According to LDA, intermetallic TiNi₃Cu₂ in P4/mmm, No. 123 has a cell volume V (Z = 1) of 66.65 Å³ and a volume per atom of 11.11 Å³.